Calculated properties

## tetragonal Pd2NbAl [P4/mmm]
r²SCAN results
mean Pd on-site force constant: 130 N/m
mean Nb on-site force constant: 140 N/m
mean Al on-site force constant: 138 N/m

## monoclinic hexavanadium tridecaoxide (V6O13) [Cm]
r2SCAN+U results
magnetisation μ_0M: 0.21 T
P(E_F): 100 %

## orthorhombic SrB2S4 [Cccm], T = 600 K
r²SCAN results
median speed of heat-carrying phonons along the lowest-κ direction: 2.2 km s⁻¹
median relaxation time of heat-carrying phonons along the lowest-κ direction: 7.4 ps

## monoclinic Ru3Rh2Al5 [P2/m]
HSE results
formation energy per atom: -1.10 eV per atom

## 27R-SiC [R3m]
r²SCAN results
shear modulus: 202 GPa
E: 468 GPa
experiment: SiC (phase not stated): shear modulus = 168 GPa (298 K), Young's modulus = 420 GPa (ceramic)

## CoPd12Sn3 [P4/mmm]
r²SCAN results
Co-projected spin moment magnitude from a calculation with spin-orbit coupling: 2.40 μB
spin contribution to the total magnetic moment with SOC: 3.40 μB per formula unit

## tetragonal Sr2Ti2As2OF2 [I4/mmm]
r²SCAN results
remark: may be too low, without LO-TO splitting
largest phonon frequency in the Brillouin zone: 584 cm⁻¹

## tetragonal Pd2AgSn [P4/mmm]
WC results
remark: doubtful
⟨v_F⟩: 6.654 10⁵ m/s